We ran Ziman's formula (on r2SCAN's electron-phonon coupling, with PBEsol's spin-orbit correction) on Ta3Zn3N (space group Fd-3m, no. 227) and found that its rise of the phonon-limited resistivity with temperature at 300 K is 0.366 % per K.